r²SCAN run on EuTmCuS3 (space group Cmcm) finished: conventional cell volume (24 atoms) = 496.8 Å³
MACE-MPA-0 (machine-learned potential) run on trigonal SrCuO6I (space group No. 149) finished: conventional cell volume = 128.0 Å³, number of atoms in the cell = 9, volume per atom = 14.22 Å³
r²SCAN+U run on rhombohedral nickel manganese oxide Ni3MnO6 (space group No. 146) finished: conventional cell volume (hexagonal axes) = 278.4 Å³, number of formula units Z = 3
r²SCAN run on monoclinic intermetallic Ca3Pt4Zn7 (space group No. 12) finished: conventional cell volume = 507.9 Å³, number of atoms in the cell = 28
GGA-PBE run on cubic intermetallic Ti2MoAl (space group No. 216) finished: conventional cell volume = 256.0 Å³, number of formula units Z = 4
r²SCAN run on orthorhombic intermetallic CaGaSn4 (space group No. 71) finished: conventional cell volume = 320.3 Å³, number of formula units Z = 2
r²SCAN run on tetragonal intermetallic SrCa3Zn2 (space group No. 123) finished: conventional cell volume = 192.1 Å³, number of atoms in the cell = 6
rev-vdW-DF2 run on monoclinic iron tantalum telluride FeTaTe4 (space group No. 10) finished: conventional cell volume (Z = 1) = 154.2 Å³
rev-vdW-DF2 run on hexagonal molybdenum rhenium sulfide MoReS4 (space group No. 187) finished: conventional cell volume = 105.9 Å³, number of formula units Z = 1
r²SCAN run on tetragonal CaTiO3 (space group I4/mcm) finished: conventional cell volume (Z = 4) = 223.6 Å³
r²SCAN run on rhombohedral Zn4In3AlP4Te4 (space group No. 160) finished: conventional cell volume (hexagonal axes) = 1263 Å³, number of formula units Z = 3
DFT-LDA run on chalcopyrite copper aluminum ditelluride finished: conventional cell volume (Z = 4) = 417.4 Å³
r²SCAN run on rhombohedral TbAl3 (terbium trialuminide) (space group No. 166) finished: conventional cell volume (hexagonal axes) = 1155 Å³, number of atoms in the cell = 60
vdW-DF3-opt2 run on monoclinic C10Br8 (space group No. 14) finished: conventional cell volume = 748.8 Å³, number of formula units Z = 2
MACE-MPA-0 (machine-learned potential) run on rhombohedral rubidium potassium copper antimonide Rb2KCu3Sb2 (space group No. 166) finished: conventional cell volume (hexagonal axes) = 747.7 Å³, number of atoms in the cell = 24
r²SCAN run on trigonal Ti4Ga2CN (space group No. 164) finished: conventional cell volume = 106.1 Å³, number of formula units Z = 1
r²SCAN+rVV10 run on rhombohedral potassium cerium neptunium sulfide K3CeNp3S8 (space group No. 166) finished: conventional cell volume (hexagonal axes, 45 atoms) = 1280 Å³
PET-OMat-S (machine-learned potential) run on orthorhombic Cs2CdClI3 (space group No. 71) finished: conventional cell volume (14 atoms) = 641.8 Å³
GGA-PBE run on Sn2ZnSe3 (space group P-3m1) finished: conventional cell volume = 149.4 Å³, number of formula units Z = 1, volume per atom = 24.90 Å³
GGA-PBE run on cubic cadmium magnesium selenide CdMg3Se4 (space group No. 215) finished: conventional cell volume (8 atoms) = 220.7 Å³
PET-OMAD-S (machine-learned potential) run on AgInSn (space group Amm2) finished: conventional cell volume = 134.7 Å³, number of formula units Z = 2
r²SCAN+rVV10 run on monoclinic TbSb3S6 (space group No. 11) finished: conventional cell volume (20 atoms) = 488.6 Å³
PET-OMat-S (machine-learned potential) run on monoclinic Cu3AsSe4 (space group No. 6) finished: conventional cell volume = 178.5 Å³, number of atoms in the cell = 8
r²SCAN run on orthorhombic Na2B2S5 (space group No. 62) finished: conventional cell volume = 775.1 Å³, number of atoms in the cell = 36
MACE-MPA-0 (machine-learned potential) run on orthorhombic lithium cobalt tin sulfide Li2CoSnS4 (space group No. 42) finished: conventional cell volume (32 atoms) = 674.4 Å³
SCAN run on PbCrO4 (space group P21/c) finished: conventional cell volume (24 atoms) = 349.7 Å³, volume per atom = 14.57 Å³
SevenNet-0 (machine-learned potential) run on triclinic intermetallic NbVPt14 (space group No. 2) finished: conventional cell volume = 251.0 Å³, number of atoms in the cell = 16
GGA-PBE run on orthorhombic intermetallic Hf3Zr4Pb (space group No. 25) finished: conventional cell volume (8 atoms) = 185.5 Å³, volume per atom = 23.18 Å³
PET-OMAD-S (machine-learned potential) run on Rb2PbSe2 (space group Ibam) finished: conventional cell volume (20 atoms) = 776.7 Å³
GGA-PBEsol run on Sc6RuGa2 (space group P-62m) finished: conventional cell volume = 180.5 Å³, number of atoms in the cell = 9
r²SCAN run on orthorhombic intermetallic Zr4Al2Pb (space group No. 65) finished: conventional cell volume = 292.0 Å³, number of atoms in the cell = 14
r²SCAN+rVV10+SOC run on orthorhombic K3NbSe2Te2 (space group No. 42) finished: conventional cell volume (Z = 4) = 1124 Å³